[r²SCAN+rVV10] K3NbWO7 (P21/m): M_tot = 0.00 μB per formula unit
[r²SCAN+U] Fe5Nb(PO4)6 (R3, rhombohedral) (remark: the magnetic order is undecided): total magnetic moment per formula unit = 5.00 μ_B
[PBE] NaMnCrO4 (Imma, orthorhombic): total magnetic moment per formula unit = 0.00 μB
[r2SCAN] Nb2VC2 (C2/c, monoclinic): magnetic moment per formula unit = 0.00 μB